Simulation summary

formula & space group & functional & reflectance (450 nm) [%] & reflectance (550 nm) [%] & reflectance (633 nm) [%] & reflectance (650 nm) [%] \\
\hline
tetragonal GaIr$_5$Mg$_2$B$_2$ & P4/mbm, tetragonal & DFT (r2SCAN) & 46 & 43 & 45 & 45 \\
cubic Al$_3$Er & Pm$\bar{3}$m, cubic & DFT (r2SCAN) & 64 & 62 & 60 & 60 \\
SrAu6Al & R-3m & DFT (r2SCAN) & 61 & 66 & 67 & 67 \\
Ca2RhZn3 & P63/mmc & DFT (r2SCAN) & 56 & 60 & 61 & 62 \\
NbZnGa & P4/nmm & DFT (r2SCAN) & 50 & 51 & 51 & 51 \\
hexagonal Au$_2$Mg$_3$Sr & P6/mmm, hexagonal & DFT (r2SCAN) & 73 & 80 & 80 & 80 \\
hexagonal Zn$_6$AgSc$_2$ & P6/mmm, hexagonal & DFT (r2SCAN) & 49 & 52 & 58 & 59 \\
orthorhombic Ga$_2$In$_9$Sr$_3$ & Immm, orthorhombic & DFT (r2SCAN) & 68 & 65 & 64 & 64 \\
cubic SnMn$_4$Hf & F$\bar{4}$3m, cubic & DFT (r2SCAN) & 53 & 58 & 58 & 58 \\
orthorhombic Pd$_5$LaGe$_2$ & Immm, orthorhombic & DFT (r2SCAN) & 51 & 54 & 59 & 59 \\
rhombohedral Pd$_6$Ba$_2$BAs & R$\bar{3}$m, rhombohedral & DFT (r2SCAN) & 41 & 48 & 51 & 50 \\
tetragonal AuPdSc$_2$ & P4/mmm, tetragonal & DFT (r2SCAN) & 21 & 36 & 54 & 58 \\
tetragonal Pt$_2$RhCo & P4mm, tetragonal & DFT (r2SCAN) & 68 & 73 & 76 & 76 \\
tetragonal Sn$_4$GaAg$_3$Ca$_2$ & P$\bar{4}$m2, tetragonal & DFT (r2SCAN) & 55 & 57 & 55 & 55 \\
tetragonal Pd$_3$RhHf$_8$ & P4/mmm, tetragonal & DFT (r2SCAN) & 53 & 56 & 60 & 59 \\
orthorhombic Al$_2$Ni$_2$Si & Pmmn, orthorhombic & DFT (r2SCAN) & 43 & 39 & 37 & 40 \\